{"compound": "Co₂CuF₈Sr", "space_group": "Cmmm", "method": "r²SCAN+U", "volume of the conventional unit cell (Z = 2) [Å³]": 322.6}
{"compound": "Al₈NiTi₂", "space_group": "P4/mmm", "method": "hybrid DFT (HSE06)", "volume of the conventional unit cell [Å³]": 168.3, "number of formula units Z": 1}
{"compound": "La₂ScSi₂", "space_group": "Immm", "method": "r²SCAN+SOC", "volume of the conventional unit cell [Å³]": 257.6, "number of formula units Z": 2}
{"compound": "IrLiO₆Si₂", "space_group": "R3", "method": "Hartree-Fock", "volume of the conventional unit cell (hexagonal axes) [Å³]": 256.0, "number of formula units Z": 3}
{"compound": "Ca₂La₂O₃Te₂", "space_group": "I4/mmm", "method": "DFT (r2SCAN)", "volume of the conventional unit cell [Å³]": 405.4, "number of formula units Z": 2}
{"compound": "Zr6RuGa2", "space_group": "P-62m", "method": "SevenNet-l3i5 (machine-learned potential)", "volume of the conventional unit cell (Z = 1) [Å³]": 186.2}
{"compound": "Ca2LaPt2PdGa3", "space_group": "Amm2", "method": "MACE-MPA-0 (machine-learned potential)", "volume of the conventional unit cell [Å³]": 378.4, "number of atoms in the cell": 18}
{"compound": "CrGaPt₆", "space_group": "P4/mmm", "method": "DFT (r2SCAN)", "volume of the conventional unit cell [Å³]": 119.0, "number of atoms in the cell": 8}
{"compound": "Y2O3", "space_group": "Pbcn", "method": "MACE-MPA-0 (machine-learned potential)", "volume of the conventional unit cell (Z = 4) [Å³]": 289.1}
{"compound": "Ca23Hf4SnO32", "space_group": "Amm2", "method": "r²SCAN0", "volume of the conventional unit cell (Z = 2) [Å³]": 1733}
{"compound": "Li3Ag2AuAt6", "space_group": "P31m", "method": "DFT-PBEsol", "volume of the conventional unit cell [Å³]": 427.1, "number of formula units Z": 1}
{"compound": "Al₂LaO₆Y", "space_group": "P4/mmm", "method": "DFT-PBE", "volume of the conventional unit cell (10 atoms) [Å³]": 106.5}
{"compound": "Mg₂Se₄Sn", "space_group": "I-4", "method": "r²SCAN+rVV10", "volume of the conventional unit cell [Å³]": 385.1, "number of atoms in the cell": 14}
{"compound": "tantalum digermanide", "space_group": "Fddd", "method": "DFT-PBEsol", "volume of the conventional unit cell (24 atoms) [Å³]": 381.9}
{"compound": "PbFCl-type zirconium oxysulfide", "method": "DFT (r2SCAN)", "volume of the conventional unit cell (Z = 2) [Å³]": 82.68}
{"compound": "P₂Sc₃Te", "space_group": "P-3m1", "method": "r²SCAN+rVV10", "volume of the conventional unit cell [Å³]": 123.7, "number of atoms in the cell": 6}